We ran r2SCAN on VFe2Ir [P4/mmm, No. 123] and found that its density ρ is 11.5 g/cm^3.

When La2TeO6 [P321, No. 150] is calculated with r²SCAN shifted to the HSE06 gap, the photon energy hν at the 1 per micron onset of direct absorption is 5.35 eV, the calculated absorption onset relative to the band gap is 0.62 eV, the photon energy hν at the 10 per micron onset of direct absorption is 5.85 eV, the coefficient of direct absorption for 589 nm light is 0.00 per μm and the ideal solar conversion efficiency of a 0.5 micron thick PV cell without phonon-assisted absorption is 0.0 %.

When an Al substitutional on Sb in stibnite Sb2S3 (on the 4c site with fractional coordinates (0.35, 0.25, 0.97)) is calculated with r²SCAN+rVV10 with HSE06 band edges (remark: further charges may be stable), the (0/2-) level relative to the valence band maximum is 1.50 eV and the (0/2-) level's depth below the conduction band minimum is 0.32 eV.

We ran r²SCAN+rVV10 on Tl4SrBr6 [R-3c, No. 167] and found that its main component V_zz of the EFG tensor at Sr is -0.057 ×10²¹ V/m², its Sr quadrupolar asymmetry parameter η_Q is 0.00, its Sr NQCC (absolute value) is 0.418 MHz, its highest-frequency Sr NQR line is 0.070 MHz, its main component V_zz of the EFG tensor at Br is 3.01 ×10²¹ V/m² and its Br quadrupolar asymmetry parameter η_Q is 0.73.

We ran r2SCAN on NaScS2 [R-3m, No. 166] and found that its electronic part of the relative permittivity (ε_el) is 5.47, its ionic dielectric constant is 8.78, its refractive index n is 2.34, its birefringence Δn is 0.405, its reflectivity below the band gap is 0.161 and its high-frequency polarizability α_∞ is 11.5 Å³ per formula unit.

When the (10-10) surface of 6H-ZnS [P63mc] (ending in half a plane of ZnS over ZnS) is calculated with r2SCAN, the surface energy γ is 0.8 J/m².

We ran r²SCAN+rVV10 on Ba2Cu2ThSe5 [C2/m, No. 12] and found that its one-dimensional r.m.s. amplitude of vibration of barium atoms at 298 K is 0.109 angstrom, its one-dimensional r.m.s. amplitude of vibration of copper atoms at 298 K is 0.122 angstrom, its one-dimensional r.m.s. amplitude of vibration of thorium atoms at 298 K is 0.084 angstrom and its one-dimensional r.m.s. amplitude of vibration of selenium atoms at 298 K is 0.097 angstrom.

We ran HSE06 on Zr4PbCdC2 [P-6m2, No. 187] (remark: doubtful: it includes the strain energy of another functional's geometry) and found that its formation energy is -0.8 eV/atom.

When TaRu3Al2 [P4/mmm, No. 123] is calculated with LDA, the D(E) averaged from about 0.2 eV below to about 0.2 eV above E_F is 0.385 states/eV per atom.

We ran r²SCAN+rVV10 on glassy silicon barium oxide (Ba/(Si+Ba) = 0.26) (remark: a learned potential made the glass) and found that its density ρ is 3.305 g/cm^3, its Young's modulus E is 58.4 GPa, its mean coordination of the cations is 4.95, its mean nearest-neighbour bond distance is 2.114 angstrom and its energy of formation is -3.09 eV/atom.

When Ba8RhCu2 [C2/m, No. 12] is calculated with r²SCAN+rVV10, the electronic DOS at the Fermi energy is 0.60 per eV per atom.

When ZrGeSiN4 [Imma, No. 74] is calculated with PBEsol, the volume per atom is 11 A^3/atom.